DFT results

compound, space group, method, daylight through a 10 nm film [%], width of hyperbolic range [eV], mean interband ε2 from 800 to 2500 nm
La2ScZn3, P63/mmc, r2SCAN meta-GGA, 21, 0.00, 55